When H₆PdRb₂ (space group Fm3̄m) (-1.6% [110] uniaxial strain) is calculated with HSE06+BSE, the refractive index n at 589 nm with electron-hole interaction is 1.973.
When chalcopyrite-type CuN₂P is calculated with G0W0+BSE, the refractive index n at 589 nm with electron-hole interaction is 2.416.
We ran HSE06+BSE on SrSnO3 (space group Imma) (+2.25% shear strain between [010] and [100]) and found that its refractive index n at 589 nm with electron-hole interaction is 2.056.
When CdSiO3 (space group R-3) (on the lattice of ZnSiO3) is calculated with HSE06+BSE, the refractive index n at 589 nm with electron-hole interaction is 1.867. In experiments on unstrained CdSiO3 (orthorhombic), the refractive index is 1.739 (at 589 nm, single value).